{"formula": "Ca10(PO4)6Se", "sg": "P-3, no. 147", "case": "hole-type charge carriers", "xc": "r2SCAN + SOC", "remark": "The holes are so heavy that they may hop rather than move in bands, which the calculation assumes", "300 K Seebeck coefficient when doped to 1e+18 carriers per cubic centimeter [μV/K]": 686, "300 K Seebeck coefficient when doped to 1e+19 carriers per cubic centimeter [μV/K]": 487, "300 K Seebeck coefficient when doped to 1e+20 carriers per cubic centimeter [μV/K]": 287, "300 K Seebeck coefficient when doped to 1e+21 carriers per cubic centimeter [μV/K]": 72}
{"formula": "C10H6CaN4O4", "sg": "I41/amd, no. 141", "case": "n-type carriers", "xc": "r2SCAN + SOC", "300 K Seebeck coefficient when doped to 1e+18 carriers per cubic centimeter [μV/K]": -706, "300 K Seebeck coefficient when doped to 1e+19 carriers per cubic centimeter [μV/K]": -508, "300 K Seebeck coefficient when doped to 1e+20 carriers per cubic centimeter [μV/K]": -310, "300 K Seebeck coefficient when doped to 1e+21 carriers per cubic centimeter [μV/K]": -112}
{"formula": "Sb2O(SO4)(TeO3)", "sg": "P-1", "case": "holes", "xc": "HSE06 + SOC", "300 K Seebeck coefficient when doped to 1e+18 carriers per cubic centimeter [μV/K]": 566, "300 K Seebeck coefficient when doped to 1e+19 carriers per cubic centimeter [μV/K]": 370, "300 K Seebeck coefficient when doped to 1e+20 carriers per cubic centimeter [μV/K]": 188, "300 K Seebeck coefficient when doped to 1e+21 carriers per cubic centimeter [μV/K]": 87}
{"formula": "BaLaAuTe3", "sg": "Cmcm, no. 63", "case": "n-type carriers", "xc": "r2SCAN + SOC", "remark": "The undoped crystal's own electrons and holes change the coefficient by 10 μV/K or more up to 10¹⁸ per cm³ at 900 K, and the second set's often at heavier doping and lower temperature too. Those values hang on the gap, and on giving electrons and holes the same relaxation time. r2SCAN usually makes a gap too narrow. HSE06 gives these bands a gap of 1.17 eV", "300 K Seebeck coefficient when doped to 1e+18 carriers per cubic centimeter [μV/K]": -498, "300 K Seebeck coefficient when doped to 1e+19 carriers per cubic centimeter [μV/K]": -301, "300 K Seebeck coefficient when doped to 1e+20 carriers per cubic centimeter [μV/K]": -123, "300 K Seebeck coefficient when doped to 1e+21 carriers per cubic centimeter [μV/K]": -28}
{"formula": "MgBeSi2As4", "sg": "I-4, no. 82", "case": "hole-type charge carriers", "xc": "r2SCAN + SOC", "300 K Seebeck coefficient when doped to 1e+18 carriers per cubic centimeter [μV/K]": 498, "300 K Seebeck coefficient when doped to 1e+19 carriers per cubic centimeter [μV/K]": 304, "300 K Seebeck coefficient when doped to 1e+20 carriers per cubic centimeter [μV/K]": 140, "300 K Seebeck coefficient when doped to 1e+21 carriers per cubic centimeter [μV/K]": 54}
{"formula": "half-Heusler VRuSb", "case": "hole-type charge carriers", "xc": "r2SCAN + SOC", "remark": "The undoped crystal's own electrons and holes change the coefficient by 10 μV/K or more up to 10¹⁹ per cm³ at 600 K and up to 10²⁰ at 900 K, and the second set's often at heavier doping and lower temperature too. Those values, of which some even have their sign reversed, hang on the gap, and on giving electrons and holes the same relaxation time. HSE06 gives these bands a gap of 1.05 eV", "300 K Seebeck coefficient when doped to 1e+18 carriers per cubic centimeter [μV/K]": 625, "300 K Seebeck coefficient when doped to 1e+19 carriers per cubic centimeter [μV/K]": 429, "300 K Seebeck coefficient when doped to 1e+20 carriers per cubic centimeter [μV/K]": 242, "300 K Seebeck coefficient when doped to 1e+21 carriers per cubic centimeter [μV/K]": 98}
{"formula": "Ba8HfTi7O24", "sg": "I4mm, no. 107", "case": "hole-type charge carriers", "xc": "HSE06 + SOC", "300 K Seebeck coefficient when doped to 1e+18 carriers per cubic centimeter [μV/K]": 637, "300 K Seebeck coefficient when doped to 1e+19 carriers per cubic centimeter [μV/K]": 440, "300 K Seebeck coefficient when doped to 1e+20 carriers per cubic centimeter [μV/K]": 246, "300 K Seebeck coefficient when doped to 1e+21 carriers per cubic centimeter [μV/K]": 76}
{"formula": "BiSbS3", "sg": "Pnma, no. 62", "case": "n-type carriers", "xc": "HSE06 + SOC", "300 K Seebeck coefficient when doped to 1e+18 carriers per cubic centimeter [μV/K]": -465, "300 K Seebeck coefficient when doped to 1e+19 carriers per cubic centimeter [μV/K]": -273, "300 K Seebeck coefficient when doped to 1e+20 carriers per cubic centimeter [μV/K]": -114}